When Y2Ir2Cu (space group C2/c) is calculated with DFT (r2SCAN), the optical absorption per unit volume of a small spherical particle in water between 400 and 700 nm is 14 μm²/μm³ and the optical absorption per unit volume of a small spherical particle in water between 700 and 1350 nm is 5.1 μm²/μm³.

When Hf3NiRh2InAl2 (space group Amm2) is calculated with DFT (r2SCAN), the bare Drude plasma energy is 2.96 eV, the minimum unscreened plasma energy over polarizations is 1.66 eV, the lowest-energy plasmon is 15.56 eV, the solar absorptance at zero transmittance is 45 %, the visible light transmittance of a 10 nm film is 20 % and the hyperbolic spectral bandwidth Δ(ħω) is 0.25 eV.

We ran r²SCAN+rVV10 on Rb2Ta3Cl9 (space group C2/m) and found that its hull distance is 0.0 meV/atom, its E_coh is 4.56 eV per atom, its crystallographic density Dx is 4.72 g/cm³ and its formation energy with SOC is -1.808 eV per atom.

When the silver bismuth selenide AgBiSe3 (space group No. 63) is calculated with r²SCAN+rVV10, the solar absorptance at zero transmittance is 54 %, the visible light transmittance of a 10 nm film is 31 %, the hyperbolic spectral bandwidth Δ(ħω) is 0.00 eV and the average interband dielectric loss factor ε″ over the 800–2500 nm band is 19.